First-principles data

Crystal  Symmetry  Method  Resistivity rise at 300 K [% per K]  Resistivity at 77 K [μΩ cm]  Resistivity of 8nm wire along best of three axes at 300 K [μΩ cm]  Current weighted mean free path at 300 K [nm]  Drude lifetime at 300 K [fs]  Electronic thermal conductivity by Wiedemann Franz at 300 K [W/(m K)]
FeSi-type RhSn  -  r2SCAN  0.35  8.3  110  11  28  15
trigonal ZrAl₄C₄  P3̄m1, no. 164  r2SCAN  0.48  6.7  99  6.7  16  7.7
hexagonal TbGa₃  P6₃/mmc, no. 194  r2SCAN  0.35  3.4  17  11  12  37